| formula | space group | theory | result |
|---|---|---|---|
| Cs3Nb2I9 | #194 | r²SCAN+rVV10 | sizes of spin moments (with spin-orbit coupling, Nb) 0.63 μB |
| CsNiAcF6 | Imma | r²SCAN+U | sizes of spin moments (with spin-orbit coupling, Ni) 1.74 μB |
| GaUF6 | #225 | r²SCAN+U | sizes of spin moments (with spin-orbit coupling, U) 0.83 μB |
| Ba2BeUS5 | #36 | r²SCAN+rVV10 | sizes of spin moments (with spin-orbit coupling, U) 1.73 μB |